DFT results

At the r2SCAN+rVV10 with HSE06 band edges level, a substitutional Zr impurity at the La site in orthorhombic SrLaAgSe2S (space group Cmcm) (Δμ at the growth limit of lowest defect ΔH_f) (remark: further charges may be stable) shows a defect formation energy at mid-gap of 1.09 eV.

According to HSE, cubic Mg3Si6As8 (space group P4332) has a calculated VBM–CBM gap of 2.36 eV.